Computed values

Compound, Space group, Functional, Result, experiment
NaLiMoO4, #63, r2SCAN shifted to the HSE06 gap, refractive index at 589 nm (along a) 1.84; refractive index at 589 nm (along b) 1.90; refractive index at 589 nm (along c) 1.88, -
TlErIn2Br6, #146, r2SCAN+rVV10 shifted to the HSE06 gap, refractive index at 589 nm (across c) 2.22; refractive index at 589 nm (along c) 2.18, -
K4BeP2, R-3m, r2SCAN+rVV10 shifted to the HSE06 gap, refractive index at 589 nm (across c) 2.20; refractive index at 589 nm (along c) 2.68, -
Rb4La3PuSe8, #166, r2SCAN+rVV10 shifted to the HSE06 gap, refractive index at 589 nm (across c) 2.27; refractive index at 589 nm (along c) 2.12, -
TlAs2O6, #162, r2SCAN shifted to the HSE06 gap, refractive index at 589 nm (across c) 2.09; refractive index at 589 nm (along c) 2.21, -
Mn2SeBr2, #166, r2SCAN+rVV10 shifted to the HSE06 gap, refractive index at 589 nm (across c) 2.35; refractive index at 589 nm (along c) 2.26, "Mn2SeBr2 (high-temperature phase): refractive index = 1.68 (at 589 nm, brownish form after heating to 100 C); Mn2SeBr2 (phase not stated): refractive index = 1.64 (mean index, yellow-grey form)"
BiMg2O2(PO4), #63, r2SCAN shifted to the HSE06 gap, refractive index at 589 nm (along a) 1.87; refractive index at 589 nm (along b) 1.82; refractive index at 589 nm (along c) 1.90, -
K2TlNpBr6, #14, r2SCAN+rVV10 shifted to the HSE06 gap, refractive index at 589 nm (at 11° from c) 1.80; refractive index at 589 nm (at 42° from a) 1.81; refractive index at 589 nm (along b) 1.84, -